Computed values

Calculations on PtTe in P6$_{3}$/mmc with CHGNet 0.3.0 (machine-learned potential) yield a unit cell volume of 89.32 Å³ and a number of formula units Z of 2.
With PBE+D3(BJ), we obtain for In$_{3}$GaP$_{4}$ in R3m a unit cell volume (hexagonal axes) of 592.4 Å³ and a number of formula units Z of 3.
Calculations on Pt3Ag2 in R-3m with EAM (force field) yield a conventional cell volume (hexagonal axes, Z = 3) of 229.9 Å³.
With r²SCAN, we obtain for Mg$_{3}$Ga in Pm$\bar{3}$m a unit cell volume (4 atoms) of 80.28 Å³.
With r²SCAN, we obtain for ZrRhPdGa in F-43m a unit cell volume (16 atoms) of 256.6 Å³.
Calculations on Pt2GeSi in P21/m with MACE-MPA-0 (machine-learned potential) yield a cell volume of 127.6 Å³ and a number of formula units Z of 2.
With r²SCAN, we obtain for SmIrIn$_{5}$ in P4/mmm a cell volume V (7 atoms) of 162.7 Å³.
With PBEsol, we obtain for TaZr$_{2}$Si$_{3}$C$_{6}$ in P3m1 a unit cell volume (12 atoms) of 153.1 Å³.